DFT results

## CaNi4Sn [F-43m, #216]
r2SCAN results
energy above hull: 97 meV/atom
cohesive energy: 4.15 eV/atom
states at Fermi level: 0.81 per eV per atom
unenhanced Sommerfeld coefficient: 11.40 mJ/(mol K²)
density: 7.70 g/cm³
formation energy with spin-orbit coupling: -0.153 eV/atom